DFT results

Task: estimate the r2SCAN with HSE06 band edges result for 4H-SiC(000-1) contacted by Zr3Au (remark: this method failed its lab check).
Answer: Schottky barrier height for electrons 1.15 eV and Schottky barrier height for holes 1.99 eV

Q: What does PET-OMAD-S (machine-learned potential) give for Ga2InAs2Sb (space group P3m1)?
A: The lowest ω_opt(Γ) (< 0 if imaginary) is 26.99 cm⁻¹.

Q: What does DFT-LDA give for vanadium dioxide (space group Pnnm) (lattice fixed to that of MnO2)?
A: The magnetic moment per atom is 0.3 Bohr magnetons per atom.

Task: estimate the HSE12 result for gold at the zinc position (site 2 of 3) in Ba2Zn4In3Sn (space group P-4m2) (sublattice concentration 1/16).
Answer: electronic density of states near the Fermi level (within about 0.4 eV) 0.332 states/eV per atom

Q: What does r2SCAN with spin–orbit coupling give for holes in MgZn3S4 (space group P-43m)?
A: The Seebeck coefficient (1e+18 cm⁻³ doping, 300 K) is 607 uV/K, the Seebeck coefficient (1e+19 cm⁻³ doping, 300 K) is 410 uV/K, the Seebeck coefficient (1e+20 cm⁻³ doping, 300 K) is 225 uV/K and the Seebeck coefficient (1e+21 cm⁻³ doping, 300 K) is 79 uV/K.

Task: estimate the r2SCAN meta-GGA result for Zr6In2ON (space group I4/mmm).
Answer: real permittivity ε′ at 633 nm 11 and imaginary relative permittivity (2nk) at 633 nm 19

Q: What does RPBE give for CsCl-type CsBr (space group Pm-3m)?
A: The ΔH_f is -1.7 eV per atom.
Measurements on CsBr (Pm-3m) find a formation enthalpy of -94.3 kcal/mol (CsCl type, 298 K).

Task: estimate the r2SCAN meta-GGA result for Ta4SiC2P (space group P-6m2).
Answer: partial DOS of Ta 5d states at E_F per eV and Ta atom 0.40, partial DOS of Si 3p states at E_F per eV and Si atom 0.11, partial DOS of C 2p states at E_F per eV and C atom 0.063 and partial DOS of P 3p states at E_F per eV and P atom 0.074

Task: estimate the HSE06 with spin–orbit coupling result for the Al0.375Ga0.625Sb/In0.625Al0.25Ga0.125Sb heterojunction (substrate: AlSb(001)).
Answer: CBO (second layer relative to the first layer) -0.169 eV, VBO (first layer relative to the second layer) -0.191 eV, computed E_g(first layer) 0.971 eV and computed E_g(second layer) 0.611 eV

Q: What does PBEsol+DMFT give for VPt4Si5 (space group P3m1)?
A: The largest long-lived d-shell local moment in the paramagnetic state is 0.463 Bohr magnetons, the instantaneous d-shell moment (maximum over sites) is 1.955 Bohr magnetons and the mass enhancement factor is 1.201.

Q: What does DFT-LDA give for TiPdSi (space group Pnma)?
A: The computed band gap E_g is 0.0 eV.

Q: What does r2SCAN meta-GGA give for Li2Ba2NpS5 (space group C2/m)?
A: The hole effective mass along b is 3.2 m_0, the m* of holes at 3° from the normal to (001) is 7.0 m_0 and the effective mass of holes at 3° to the a-axis is 17 m_0.

Q: What does r2SCAN with spin–orbit coupling give for holes in Mg2CdZn2Se5 (space group Imm2)?
A: The Seebeck coefficient (1e+18 cm⁻³ doping, 600 K) is 582 uV/K, the Seebeck coefficient (1e+19 cm⁻³ doping, 600 K) is 384 uV/K, the Seebeck coefficient (1e+20 cm⁻³ doping, 600 K) is 193 uV/K and the Seebeck coefficient (1e+21 cm⁻³ doping, 600 K) is 74 uV/K.

Q: What does r2SCAN meta-GGA give for BaNiIn6 (space group P4/mmm)?
A: The single-crystal elastic constant C11 is 88.8 GPa, the single-crystal elastic constant C12 is 29.4 GPa, the single-crystal elastic constant C13 is 37.8 GPa, the single-crystal elastic constant C33 is 91.6 GPa, the single-crystal elastic constant C44 is 25.7 GPa and the single-crystal elastic constant C66 is 31.0 GPa.

Task: estimate the r2SCAN meta-GGA result for Ca2Sn3O8 (space group C2/m).
Answer: vibrational free energy at 50 K 66 meV per atom, vibrational free energy at 100 K 64 meV per atom, vibrational free energy at 200 K 56 meV per atom, vibrational free energy at 298 K 40 meV per atom, vibrational free energy at 600 K -44 meV per atom and vibrational free energy at 1000 K -211 meV per atom

Task: estimate the r2SCAN with spin–orbit coupling result for alpha-lanthanum disulfide (remark: The undoped crystal's own electrons and holes change the coefficient by 10 μV/K or more up to 10¹⁸ per cm³ at 900 K, and the second set's often at heavier doping and lower temperature too. Those values hang on the gap, and on giving electrons and holes the same relaxation time. r2SCAN usually makes a gap too narrow. HSE06 gives these bands a gap of 1.33 eV).
Answer: undoped conductivity σ divided by scattering time τ at 600 K 0.00082 ×10¹⁸ per Ω m s and undoped conductivity σ divided by scattering time τ at 900 K 0.029 ×10¹⁸ per Ω m s

Task: estimate the r2SCAN+rVV10 result for BaSrCuAl (space group R3m) (remark: metallic, and in good metals electrons carry most of the heat).
Answer: B/G ratio 3.57, longitudinal sound velocity v_L 2.40 km/s, transverse wave speed c_T 1.08 km/s, average acoustic velocity 1.22 km/s, Debye temperature 110 K and minimum phonon thermal conductivity 0.23 W/m·K

Task: estimate the r2SCAN meta-GGA result for TiNbCrIr (space group F-43m).
Answer: colour parameter L* 84, a* coordinate in CIELAB color space 2, b* coordinate in CIELAB colour space 1 and CIELAB chroma C* 2

Q: What does r2SCAN+rVV10 give for a random alloy of HfS0.741Se1.259 (space group P-3m1)?
A: The ΔH_f is -1.6 eV per atom.

Q: What does MACE-MPA-0 (machine-learned potential) give for KNbSe2 (space group P63/mmc)?
A: The c44 is 34.35 GPa, the polycrystalline Poisson's ratio ν (Hill average) is 0.261, the longitudinal acoustic velocity (polycrystalline average) is 4.836 km/s, the transverse sound velocity v_t of the polycrystalline aggregate is 2.750 km/s and the θ_D from the mean sound velocity is 319.8 K.

Q: What does HSE06 hybrid DFT give for the (100) surface of Rh3Sn4 (space group C2/m) (d_slab = 12.5 Å)?
A: The computed band gap E_g is 0.0 eV.

Q: What does r2SCAN meta-GGA give for Y3ScO6 (space group R-3)?
A: The convex hull distance ΔE_hull is 0.0 meV per atom, the cohesive energy (E_coh) is 7.22 eV per atom and the mass density is 4.80 g cm⁻³.

Q: What does r2SCAN+rVV10 give for Ba3V2S7 (space group P63)?
A: The ΔH_f is -1.8 eV per atom.

Q: What does r2SCAN+rVV10 give for SnN2Se2 (space group C2/m)?
A: The in-plane effective electron mass m*_e,∥ is 0.33 m_0, the DOS effective mass m_d* of the conduction band is 1.5 m_0, the effective density of states in the conduction band at 300 K is 4.8e+19 per cm³, the E_CB2 − E_CB1 is 2.53 eV, the m_h* is 0.64 m_0 and the in-plane effective mass of holes is 0.43 m_0.

Task: estimate the r2SCAN+D3(BJ) result for HfSn2S2Se4 (space group P3m1).
Answer: mass density 5.905 g cm⁻³, mean NN distance 2.637 Å, a-axis length 3.748 Å, c-axis length 18.40 Å and average distance from the Sn site to its 6 nearest neighbors 2.667 Å

Task: estimate the r2SCAN meta-GGA result for Gd2Pd3PtSn2 (space group P3m1).
Answer: mean Gd Bader volume 17.0 Å3, mean Pd Bader volume 20.9 Å3, mean Pt Bader volume 24.2 Å3 and mean Sn Bader volume 21.5 Å3

Q: What does r2SCAN meta-GGA give for Sr3Si4 (space group P42/mnm)?
A: The single-crystal elastic constant C11 is 67.0 GPa, the single-crystal elastic constant C12 is 23.1 GPa, the single-crystal elastic constant C13 is 30.8 GPa, the single-crystal elastic constant C33 is 69.4 GPa, the single-crystal elastic constant C44 is 33.3 GPa and the single-crystal elastic constant C66 is 29.1 GPa.

Q: What does PET-OMat-S (machine-learned potential) give for TiZnSb (space group P4/nmm) (remark: without LO-TO splitting)?
A: The ω_max(Γ) is 245 cm⁻¹.

Q: What does r2SCAN meta-GGA give for Y3Pt2Ga7 (space group Cmmm)?
A: The volume-specific absorption cross-section σ_abs/V of a small sphere in H₂O (400–700 nm) is 19 μm²/μm³ and the volume-specific absorption cross-section σ_abs/V of a small sphere in H₂O (700–1350 nm) is 4.6 μm²/μm³.

Task: estimate the r2SCAN meta-GGA result for PdPtCu2 (space group Cmmm).
Answer: mean Pd Bader volume 15.2 Å3, mean Pt Bader volume 17.3 Å3 and mean Cu Bader volume 10.5 Å3

Task: estimate the AM05 result for MnCd3O4 (space group Pmmm) (remark: not the ground state).
Answer: magnetic moment per atom 0.6 Bohr magnetons per atom

Task: estimate the r2SCAN+rVV10 result for copper at an interstitial site in cinnabar mercury telluride (remark: may include the filling of a band).
Answer: E_bind (single Cu interstitial) -1.11 eV